We ran r²SCAN+rVV10 on C17H15ClN2O5 (space group P-1) and found that its formation energy is -0.17 eV per atom.

We ran r²SCAN on Sn4CuIr3Sr2 (space group P-4m2) and found that its formation energy is -0.46 eV per atom.

We ran HSE06 on ZnFe3P4O14 (space group P21/c) and found that its sizes of the largest moments within atomic spheres (Fe) is 3.45 μB.

When PdMoTa2 (space group P4/mmm) is calculated with r²SCAN, the bulk modulus is 226 GPa.

When the (100) surface of beta-ZnP2 (space group P21/c) (ending in Zn over P, from the bulk band edges) is calculated with HSE06, the surface electron affinity is 3.30 eV.

We ran DD-RSH-CAM on Al-site Ti in Al2BeSiN4 (space group I-42m) (remark: further charges may be stable) and found that its transition level above valence band (+1/0) is 3.89 eV.

We ran r²SCAN on HfPd2Pt (space group Cmcm) and found that its mean interband ε2 from 800 to 2500 nm is 20.

We ran HISS on the YGe2NbO6(010) surface (space group Amm2) (12.4 Å film) and found that its computed smallest direct gap is 4.347 eV.

We ran r²SCAN on Al4Ga3V2 (space group C2/m) and found that its bulk modulus is 121 GPa.

When Pd3NiRu4P4 (space group P-43m) is calculated with BEEF-vdW, the volume is 14.4 Å³ per atom.

We ran r²SCAN+rVV10 on CsLi2NbS4 (space group I-42m) and found that its nearest neighbours (Nb–S) is 2.28 Å, its nearest neighbours (Li–S) is 2.62 Å and its nearest neighbours (Cs–S) is 3.31 Å.

We ran r²SCAN on Hg substituting for B in chalcopyrite CuBSe2 (space group I-42d) (1 in 8) and found that its computed widest gap near the Fermi level is 1.753 eV and its computed gap between filled and empty levels is 0.000 eV.